Simulation summary

crystal & space group & case & theory & result & lab value \\
\hline
Hf$_{3}$O$_{3}$N$_{2}$ & #8 & holes & HSE06 with spin–orbit coupling & peak thermoelectric power factor per relaxation time at 300 K 16 ×10¹⁰ W/(m K² s); peak thermoelectric power factor per relaxation time at 600 K 31 ×10¹⁰ W/(m K² s); peak thermoelectric power factor per relaxation time at 900 K 41 ×10¹⁰ W/(m K² s) & - \\
Fm-3m MgO(100) on I-42d SiO2(001) & - & - & r²SCAN+rVV10 with HSE06 band edges & valence band offset of MgO with respect to SiO$_{2}$ 1.55 eV; conduction band offset of MgO with respect to SiO$_{2}$ 0.42 eV & - \\
β-FeLiPO$_{4}$ & - & - & r²SCAN+U & E$_{hull}$ 12 meV per atom; volumetric mass density 3.70 g/cm3 & FeLiPO4 (triphyline, Pnma): density 3.58 g/cm³ (Fe end member, specific gravity) \\
FeBiSr$_{2}$O$_{6}$ & #87 & - & r²SCAN+U & computed band-gap energy 1.08 eV & - \\
Zn$_{3}$Mo & #65 & - & DFT (r2SCAN) & CIELAB lightness 76; a* 1; yellowness (b*) 0.00; C* (CIELAB color) 1 & - \\
NiCoFeMn & #47 & at 3 GPa & LAK & electronic DOS in a window of about ±0.4 eV centered on the Fermi energy 0.658 states/eV per atom; spin polarization near E$_{F}$ -19.14 %; largest local magnetic moment (spin contribution) 3.390 μ_B & - \\
ordered CaSe$_{0.5}$S$_{0.5}$ & #129 & - & DFT (r2SCAN) & computed band-gap energy 2.58 eV & - \\
TaZr$_{2}$TlO$_{8}$ & #65 & - & DFT (r2SCAN) & mean Tl Bader volume 15.3 Å3; mean Zr Bader volume 10.3 Å3; mean Ta Bader volume 9.0 Å3; mean O Bader volume 13.8 Å3 & - \\
SnFeLa$_{2}$O$_{6}$ & #148 & - & r²SCAN+U & ⟨q$_{Bader}$⟩(La) 2.14 e; ⟨q$_{Bader}$⟩(Fe) 1.47 e; ⟨q$_{Bader}$⟩(Sn) 2.52 e; ⟨q$_{Bader}$⟩(O) -1.38 e & - \\
Ta6MoCr & I4/mmm & - & DFT (r2SCAN) & net magnetization 0.15 μB per atom & - \\
InGaSb$_{2}$(100) (P-4m2) [zincblende (110)]/BN(110) (F-43m) junction & - & - & r²SCAN+rVV10 with HSE06 band edges & valence band offset of InGaSb$_{2}$ with respect to BN 2.62 eV; conduction band offset of InGaSb$_{2}$ with respect to BN -3.06 eV & - \\
Bi2NiO6 & P42/mnm & temperature: 300 & hybrid DFT (HSE06) & four-phonon scattering rate normalized to the total rate for heat-carrying phonons at 300 K (BTE at the HSE06 level) 4.7 %; phonon mean free path at which the normalized cumulative κ$_{L}$ reaches 0.5 (BTE with HSE06, T = 300 K) 56.6 nm & - \\
Y$_{2}$CN$_{2}$O$_{2}$ & #194 & - & G0W0+BSE & exciton binding energy (lowest direct state) 0.869 eV; index of refraction at 589 nm (excitons included) 1.986 & - \\
GaZn$_{2}$AgTe$_{4}$ & #121 & conduction electrons & r²SCAN with spin–orbit coupling & peak τ-scaled power factor σS²/τ at 300 K under the constraint abs(S) ≥ 100 μV K⁻¹ 1.2 ×10¹⁰ W/(m K² s) & - \\
TaMn$_{2}$Se$_{4}$ & #2 & - & DFT (r2SCAN) & net magnetization 0.00 μB per atom & - \\
ScLaSr$_{3}$N$_{4}$ & #14 & - & DFT (r2SCAN) & energy relative to competing phases 52 meV per atom; E$_{coh}$ 4.76 eV atom⁻¹ & - \\